Computed values

With r²SCAN, we obtain for cubic Ge1 La6 Zn23 (space group Fm-3m, No. 225) a ħω_p (intraband, unscreened) of 2.57 eV, a lowest plasmon energy ħω_pl of 12.37 eV, a LSPR quality factor −ε′/ε″ (λ = 633 nm) of 0.18, an α_s (opaque sample) of 35 %, a visible light transmittance of a 10 nm film of 16 % and a mean imaginary dielectric constant ε₂ due to interband transitions at wavelengths of 800 to 2500 nm of 48.
Calculations on hexagonal Al1 Hf3 Sb2 Zr3 (space group P-62m, No. 189) with r²SCAN yield a ħω_p (intraband, unscreened) of 1.86 eV, a smallest principal Drude plasma energy ħω_p of 1.26 eV, a lowest plasmon energy ħω_pl of 16.97 eV, a LSPR quality factor −ε′/ε″ (λ = 633 nm) of 0.02, an α_s (opaque sample) of 46 % and a visible light transmittance of a 10 nm film of 24 %.
With r²SCAN, we obtain for La2PdPtZn (space group P21/m) a ħω_p (intraband, unscreened) of 3.18 eV, a smallest principal Drude plasma energy ħω_p of 2.48 eV, a lowest plasmon energy ħω_pl of 11.67 eV, a LSPR quality factor −ε′/ε″ (λ = 633 nm) of 0.25, an α_s (opaque sample) of 43 % and a visible light transmittance of a 10 nm film of 36 %.
With r²SCAN, we obtain for orthorhombic Ge2 La1 Mg1 (space group Pnma, No. 62) a ħω_p (intraband, unscreened) of 2.70 eV, a smallest principal Drude plasma energy ħω_p of 1.97 eV, a lowest plasmon energy ħω_pl of 13.77 eV, an α_s (opaque sample) of 48 %, a visible light transmittance of a 10 nm film of 26 % and a hyperbolic spectral bandwidth Δ(ħω) of 0.00 eV.